Simulation summary

r2SCAN+rVV10 with HSE06 band edges run on CuInGeSe4 (I-4, no. 82), antisite In on the Cu sublattice (In_{Cu}), under the most favorable growth conditions for the defect (remark: further charges may be stable) finished: formation energy with the Fermi level at midgap = 1.38 eV
r2SCAN + SOC run on Na(CH4ON2)Cl·H2O (C2), holes (remark: The holes are so heavy that they may hop rather than move in bands, which the calculation assumes) finished: peak thermoelectric power factor per relaxation time at room temperature = 12 ×10¹⁰ W/(m K² s), peak thermoelectric power factor per relaxation time at 600 K = 18 ×10¹⁰ W/(m K² s), peak thermoelectric power factor per relaxation time at 900 K = 17 ×10¹⁰ W/(m K² s)
r2SCAN+D3(BJ)+SOC run on Mg2CdZn5O8 (P3m1), neutral Zn-on-Mg antisite (site 1 of 2), 48-atom cell, from the pure elements (remark: doubtful: it includes the strain energy of another functional's geometry) finished: formation energy E_f = 2.50 eV
r²SCAN run on ScNi2Sn (P63/mmc) finished: EFG tensor eigenvalue Vzz for Sc = 6.06 ×10²¹ V/m², asymmetry parameter η of the Sc EFG tensor = 0.00, Sc quadrupolar coupling magnitude = 32.2 MHz, highest Sc NQR frequency = 6.91 MHz, EFG tensor eigenvalue Vzz for Ni = -1.71 ×10²¹ V/m², asymmetry parameter η of the Ni EFG tensor = 0.00